Computed values

NbAmNaKO₅ (P4/nmm, No. 129)
functional: DFT (r2SCAN)
energy offset ΔE to the next same-spin valence band: 0.00 eV

B2 LaCd
functional: DFT (r2SCAN)
calculated density: 6.865 g cm⁻³
mean nearest-neighbor separation: 3.405 Å
cell length a: 3.932 Å
average nearest-neighbor distance at the 8-coordinate Cd site: 3.405 Å
experimental value: a = 3.9 Å (B2 (CsCl type))

Cs2CoF6 (Fm-3m), (111) surface, ending in Cs over 3 F
functional: r2SCAN+U
direction-averaged surface stress (tensile positive): 0.3 N/m

Rh5IrZn6 (Cmmm)
functional: DFT (r2SCAN)
DOS at the Fermi level (SOC included): 0.57 per eV per atom
E_coh with spin-orbit coupling: 3.85 eV/atom

VBaI₄ (P2/m, No. 10), parallel spins
functional: r2SCAN+D3(BJ)
total magnetic moment per atom: 0.50 μ_B/atom

tritin octafluoride (P2₁/c, No. 14)
functional: r2SCAN+rVV10
remark: without LO-TO splitting
top zone-centre optical mode: 581 1/cm

Sn2GeSi5 (Cmm2)
functional: DFT (r2SCAN)
min. optical phonon freq. at Γ (imag. as negative): 73.04 1/cm

TiMnCu₂O₆ (P2/m, No. 10)
functional: r2SCAN+U
largest site-resolved magnetic moment: 2.65 μB
FM stabilisation energy against the most favourable competing order: -36 meV per magnetic atom

Ga₂NiSe₄ (P4̄2m, No. 111)
functional: DFT (r2SCAN)
total magnetic moment per atom: 0.29 μ_B/atom

amorphous Sb₄₃S₅₇ (at.%)
functional: r2SCAN with HSE06's shift
remark: a learned potential made the glass
real part of the refractive index at 1550 nm: 2.933

Pr₂CBr (P6₃/mmc, No. 194)
functional: DFT (r2SCAN)
B0: 69 GPa

HfZrC (C2/m)
functional: DFT (r2SCAN)
B0: 131 GPa

Li2MnF5 (C2/c)
functional: r2SCAN+U shifted to the HSE06 gap
static refractive index n(0): 1.49
ε_inf: 2.22
index of refraction n for 589 nm light: 1.50
optical birefringence (λ → ∞): 0.083
birefringence at 589 nm: 0.089
V-number: 53

TbPO4 (I41/amd), Mn on Tb's site
functional: r2SCAN with HSE06 band edges
ZPL energy for electron capture by the 0 charge state: 6.20 eV
Franck–Condon relaxation energy on electron trapping by the 0 charge state: 1.46 eV
average phonon energy ⟨ħω⟩ for electron trapping at a defect of charge 0: 70 meV
HR factor S, lower limit (e⁻ capture, charge state 0): 20.8
classical electron capture barrier for charge state 0: 3.82 eV
luminescence peak if a centre of charge 0 captures an electron radiatively: 4.73 eV

amorphous O₇₁.₄₃Nb₂₈.₅₇, fluorine in an interstitial position, arithmetic mean over sites
functional: DFT (r2SCAN)
remark: the same calculation in HSE06 failed its lab check; a learned potential made the glass
(0/-) thermodynamic transition level above the valence band edge: 0.21 eV

Cu3SbSe3 (Pnma)
functional: DFT (r2SCAN)
energy separation between the two highest valence bands: 0.16 eV

U₂Na₂SiO₈F₂ (I4₁/amd, No. 141)
functional: DFT (r2SCAN)
electric field gradient Vzz at Si: -2.27 ×10²¹ V/m²
Si quadrupolar asymmetry parameter ηQ: 0.00
electric field gradient Vzz at F: 2.82 ×10²¹ V/m²
F quadrupolar asymmetry parameter ηQ: 0.27

TiRhMnSe₄ (Cm, No. 8), T = 300 K
functional: DFT (r2SCAN)
median phonon MFP for thermal transport: 11 nm
median heat-carrier speed: 2.1 km/s
median phonon lifetime (heat-carrying modes): 4.7 ps

cuprous telluride (Cmcm, No. 63)
functional: r2SCAN+rVV10
formation energy: 0.03 eV/atom
experimental value: Cu2Te (hexagonal, P6/mmm): formation enthalpy = -41.8 kJ/mol, or -0.144 eV/atom (298 K)

ZrPdKF₇ (Pnna, No. 52)
functional: DFT (r2SCAN)
hole effective mass along the c axis: 8.4 m0
hole effective mass along the a axis: 15 m0

HfCuRbTe₃ (P2₁/m, No. 11)
functional: r2SCAN+rVV10
electric field gradient Vzz at Rb: -2.33 ×10²¹ V/m²
Rb quadrupolar asymmetry parameter ηQ: 0.13
Rb quadrupolar coupling constant CQ (absolute value): 7.51 MHz
position of the highest-frequency peak in the rubidium NQR spectrum: 3.76 MHz
electric field gradient Vzz at Cu: 2.04 ×10²¹ V/m²
Cu quadrupolar asymmetry parameter ηQ: 0.00

ordered Mg₀.₅Cd₀.₅Te₀.₇₅Se₀.₂₅ (C2, No. 5), (1 1 1̄) face, outermost layer MgCdTeSe, subsurface Mg, from the bulk band edges
functional: hybrid DFT (HSE06)
surface electron affinity (EA): 3.62 eV

GaCu₄Ni₄ (I4/mmm, No. 139)
functional: DFT (r2SCAN)
d ln M/d ln V: 7.14
bulk modulus: 182 GPa

ordered CaMg₀.₅Zn₁.₅Ge₂ (P4̄m2, No. 115)
functional: DFT (r2SCAN)
formation energy: -0.41 eV/atom